First-principles data

We ran HSE06 hybrid DFT on trigonal Y₃PBi₂ (space group P-3m1) and found that its DOS within ~0.2 eV of E_F is 0.156 states/eV per atom.
When trigonal GaInPSb (space group P3m1) is calculated with PBEsol+D3(BJ), the DOS within ~0.2 eV of E_F is 0.147 states/eV per atom.
We ran GGA-PBEsol on rhombohedral Cr₃V₃Ge₂ (space group R32) (+1.6% biaxial strain in the (0001) plane) and found that its DOS within ~0.2 eV of E_F is 0.505 states/eV per atom, its E(ε) − E(0) is 7.972 meV per atom and its average in-plane stress (tensile positive) is 6.366 GPa.
We ran r2SCAN meta-GGA on Ni2Cu (space group C2/c) and found that its DOS within ~0.2 eV of E_F is 1.330 states/eV per atom, its spin polarisation near the Fermi level is -76.35 % and its maximum site-projected spin moment is 0.630 μ_B.
When tetragonal Ni₂CaBaSi₂ (space group P4mm) is calculated with r2SCAN meta-GGA, the DOS within ~0.2 eV of E_F is 0.646 states/eV per atom, the Voigt–Reuss–Hill shear modulus is 21.83 GPa, the E_VRH is 52.23 GPa, the C11 is 105.0 GPa, the C12 is 0.50 GPa and the C13 is 16.36 GPa.
We ran DFT-LDA on tetragonal AlIn₂NSb₂ (space group I-4m2) and found that its DOS within ~0.2 eV of E_F is 0.276 states/eV per atom.
When the (11-20) surface of SrCaAu2Sn2 (space group P-3m1) (4.8 Å film) is calculated with GGA-PBEsol, the DOS within ~0.2 eV of E_F is 0.474 states/eV per atom.
We ran rev-vdW-DF2 on trigonal WZrSSe₃ (space group P3m1) and found that its DOS within ~0.2 eV of E_F is 0.297 states/eV per atom.
When trigonal Sc₂O (space group P-3m1) is calculated with SCAN+rVV10, the DOS within ~0.2 eV of E_F is 0.888 states/eV per atom and the average Fermi velocity is 2.721 10⁵ m/s.
When the (001) surface of Pd2AuCu2 (space group C2/m) (8.6 Å film) is calculated with WC, the DOS within ~0.2 eV of E_F is 0.428 states/eV per atom.
We ran WC on W2Mo3C5 (space group P-6m2) and found that its DOS within ~0.2 eV of E_F is 0.199 states/eV per atom.
We ran HISS on tetragonal InZnRh₂ (space group P4/mmm) (+2% biaxial strain in the (110) plane) and found that its DOS within ~0.2 eV of E_F is 0.249 states/eV per atom, its average Fermi velocity is 8.272 10⁵ m/s, its E(ε) − E(0) is 12.00 meV per atom and its average in-plane stress (tensile positive) is 6.219 GPa.
When tetragonal Sn₃AgAu₄Ca₂ (space group P-4m2) (on the lattice of Sr2Au4AgSn3) is calculated with PBEsol+U, the DOS within ~0.2 eV of E_F is 0.365 states/eV per atom.
We ran HSE03+SOC on tetragonal ZnAu₄Ge₂ (space group P4/mmm) (on the lattice of Rh4ZnGe2) and found that its DOS within ~0.2 eV of E_F is 0.236 states/eV per atom.
When cubic HgNi₇ (space group Fm-3m) is calculated with optB88-vdW, the DOS within ~0.2 eV of E_F is 1.485 states/eV per atom, the spin polarisation near the Fermi level is -71.63 % and the maximum site-projected spin moment is 0.532 μ_B.
We ran GGA-PBEsol on tetragonal RuNbSi₂ (space group P4/nmm) and found that its DOS within ~0.2 eV of E_F is 0.625 states/eV per atom, its Voigt–Reuss–Hill shear modulus is 91.10 GPa, its E_VRH is 232.7 GPa, its C11 is 264.6 GPa, its C12 is 156.8 GPa and its C13 is 108.7 GPa.